FeRh4ZnCd2 (P4/mmm) / HSE06 (remark: not the ground state) / total magnetic moment: 5.34 μB per formula unit
Cu2ZnSiTe3S (No. 8) / HSE06 / total magnetic moment per formula unit: 0.00 μB
LuCuI4 (No. 7) / HSE06 / total magnetic moment per formula unit: 0.00 μB
FePdNi (No. 107) / LDA / magnetic moment per formula unit: 3.68 μB
Tl5PbBi2 (Pbam) / r²SCAN / total magnetic moment: 0.00 μB per formula unit
Ba4Ta2O9 (P63/m) / SCAN / magnetic moment: 0.00 μB per formula unit
Gd2CrTaO7 (No. 74) / r²SCAN+U (remark: the magnetic order is undecided) / total magnetic moment: 10.00 μB/formula unit
LuNi2O4 (No. 227) / r²SCAN / net magnetic moment: 3.00 μB/formula unit